Rb2TbBiSe4 (space group P2/m) by r2SCAN+rVV10 => nearest-neighbour bond length d(Tb–Se) 2.90 Å, nearest-neighbour bond length d(Bi–Se) 2.95 Å, nearest-neighbour bond length d(Rb–Se) 3.38 Å